MnP-type palladium monogermanide, interstitial hydrogen atom by DFT-r2SCAN => single-atom hydrogen binding energy in the host -1.11 eV, V(host + one H atom) − V(host) 5.4 Å3, total magnetic moment of the cell with one extra H atom relative to the pristine cell 0.00 Bohr magnetons
SmNiGa4 [Cmcm], interstitial H by DFT-r2SCAN (remark: 4f moments left out) => single-atom hydrogen binding energy in the host -0.41 eV, V(host + one H atom) − V(host) 4.7 Å3, total magnetic moment of the cell with one extra H atom relative to the pristine cell 0.00 Bohr magnetons